We ran PBEsol on AgCuHgGeS₄ (No. 82) and found that its frequency of the lowest Γ-point optical mode (negative values denote imaginary frequencies) is 32.72 cm⁻¹ and its κ_L (⊥ c, 300 K) is 1.315 W/mK.

When Sc₂AlN₃ (No. 164) is calculated with r2SCAN, the frequency of the lowest Γ-point optical mode (negative values denote imaginary frequencies) is 186.3 cm⁻¹, the average κ_L at 300 K is 21.58 W/mK, the κ_L (⊥ c, 300 K) is 21.45 W/mK, the κ_L along the c axis at 300 K is 21.82 W/mK and the mean phonon thermal conductivity κ_ph at 300 K, excluding phonon-isotope scattering is 21.58 W/mK.